Simulation summary

[r2SCAN] hafnium zirconium sulfide (HfZrS) in P3m1: energy above the ground-state hull = 47 meV/atom, cohesive energy of the solid = 6.20 eV per atom, Fermi-level density of states = 0.28 per eV per atom, unrenormalised electronic heat capacity coefficient = 1.95 mJ/(mol K²), ρ = 8.43 g/cm^3, ΔEf with SOC = -1.193 eV per atom